Ba-Y-Zn-Ag compound BaYZnAg$_3$ (space group Cc) by r2SCAN (remark: doubtful: the cell and its end members may not have kept one structure) -> ΔE$_{mix}$ vs. Immm BaYZn$_4$ and Immm BaYAg$_4$ 0.122 meV atom⁻¹